{"formula": "BBiF10Sr", "sg": "P2_1/c, monoclinic", "xc": "r²SCAN", "effective mass of electrons at an angle of 13° to the normal of the (100) plane [mₑ]": 2.0, "m_e* at 13° from c [mₑ]": 2.1, "b-axis electron effective mass [mₑ]": 2.2}
{"formula": "C14H10CdN12S2", "sg": "C2/c, monoclinic", "xc": "r²SCAN+rVV10", "b-axis electron effective mass [mₑ]": 3.2, "effective electron mass in the c direction [mₑ]": 9.0}
{"formula": "Rb6Si10O23", "sg": "Amm2", "xc": "r²SCAN", "effective electron mass in the c direction [mₑ]": 0.48, "b-axis electron effective mass [mₑ]": 0.48, "electron effective mass m_e* along the a direction [mₑ]": 0.50}
{"formula": "C32H28Cu2N4O12", "sg": "P-1, triclinic", "xc": "r²SCAN+rVV10", "electron m* at 14° relative to [10−1] [mₑ]": 22}
{"formula": "BiMn(BO3)2", "sg": "P-1", "xc": "r²SCAN+U", "m_e* at 19° from c [mₑ]": 1.1, "m_e* at 6° from b [mₑ]": 2.2, "effective mass of electrons at an angle of 19° to the normal of the (100) plane [mₑ]": 9.4}
{"formula": "F8In2Si", "sg": "C2/m, monoclinic", "xc": "r²SCAN+rVV10", "electron effective mass m_e* along the a direction [mₑ]": 0.37, "b-axis electron effective mass [mₑ]": 0.71}
{"formula": "Br6CaKPm", "sg": "P-31c, trigonal", "xc": "r²SCAN+rVV10", "electron effective mass in the ab plane [mₑ]": 3.5, "effective electron mass in the c direction [mₑ]": 11}
{"formula": "BaO3Sn2", "sg": "Pnna, orthorhombic", "xc": "r²SCAN", "electron effective mass m_e* along the a direction [mₑ]": 0.41, "effective electron mass in the c direction [mₑ]": 0.54, "b-axis electron effective mass [mₑ]": 22}
{"formula": "CsFSeTl2", "sg": "P2_1/m, monoclinic", "xc": "r²SCAN+rVV10", "b-axis electron effective mass [mₑ]": 0.20, "effective mass m_n* for electrons 2° away from the a axis [mₑ]": 0.22, "electron effective mass at 2° from the normal to the ab plane [mₑ]": 1.3}
{"formula": "Cl6LiPbU", "sg": "P-31c, trigonal", "xc": "r²SCAN+U", "electron effective mass in the ab plane [mₑ]": 1.7, "effective electron mass in the c direction [mₑ]": 1.5}
{"formula": "Br12PtSc7", "sg": "R-3, rhombohedral", "xc": "r²SCAN+rVV10", "electron effective mass in the ab plane [mₑ]": 5.2, "effective electron mass in the c direction [mₑ]": 2.3}
{"formula": "BaYAuTe3", "sg": "Cmcm", "xc": "r²SCAN+rVV10", "electron effective mass m_e* along the a direction [mₑ]": 0.36, "effective electron mass in the c direction [mₑ]": 1.3, "b-axis electron effective mass [mₑ]": 1.7}
{"formula": "CsF7Rb2Si", "sg": "P4/mbm, tetragonal", "xc": "r²SCAN", "electron effective mass in the ab plane [mₑ]": 0.48, "effective electron mass in the c direction [mₑ]": 0.49}
{"formula": "Cs2Te5", "sg": "Cmcm", "xc": "r²SCAN+rVV10", "b-axis electron effective mass [mₑ]": 0.14, "effective electron mass in the c direction [mₑ]": 0.89, "electron effective mass m_e* along the a direction [mₑ]": 3.6}
{"formula": "F16H4MnSb2", "sg": "P-1, triclinic", "xc": "r²SCAN+U+rVV10", "electron effective mass at 18° from the normal to the ab plane [mₑ]": 0.81, "electron m* at 15° relative to [1−10] [mₑ]": 0.88, "electron m* at 29° relative to [110] [mₑ]": 0.91}
{"formula": "Cs2CuNbS4", "sg": "Fddd", "xc": "r²SCAN+rVV10", "electron effective mass m_e* along the a direction [mₑ]": 1.4, "effective electron mass in the c direction [mₑ]": 2.1, "b-axis electron effective mass [mₑ]": 2.3}